First-principles data

## Na2CdSiSe2S2 (space group C2, No. 5)
HSE results
unit cell volume: 367.6 Å³
number of formula units Z: 2
volume per atom: 22.97 Å³

## Y3Ag2Al (space group P4/mmm, No. 123)
GGA-PBEsol results
unit cell volume (Z = 1): 137.4 Å³

## TaRhPtPd (space group I-4m2, No. 119)
HISS results
unit cell volume: 118.8 Å³
number of atoms in the cell: 8

## BaTe3 (space group P-421m)
r2SCAN+rVV10 results
unit cell volume: 280.2 Å³
number of atoms in the cell: 8

## CsCuFe2I8 (space group C2/m, No. 12)
r2SCAN+U+rVV10 results
unit cell volume: 961.7 Å³
number of formula units Z: 2

## Heusler GdPd2In
HSE results
unit cell volume: 316.8 Å³
number of formula units Z: 4
volume per atom: 19.80 Å³

## In2GaN3 (space group I-4m2, No. 119)
GGA-PBEsol results
unit cell volume: 168.3 Å³
number of atoms in the cell: 12

## MgAl2Ge2 (space group P-3m1, No. 164)
rev-vdW-DF2 results
unit cell volume (5 atoms): 103.0 Å³
volume per atom: 20.60 Å³

## Ta5Ge3 (space group I4/mcm, No. 140)
r²SCAN results
unit cell volume: 528.0 Å³
number of atoms in the cell: 32

## Ir6P (space group P4/mmm)
GGA-PBE results
unit cell volume: 102.3 Å³
number of formula units Z: 1

## Fr4TlIBr4 (space group R3m, No. 160)
r2SCAN+rVV10 results
unit cell volume (hexagonal axes, Z = 3): 1214 Å³

## SrAu11Zn (space group C2/m, No. 12)
r²SCAN results
unit cell volume (26 atoms): 493.7 Å³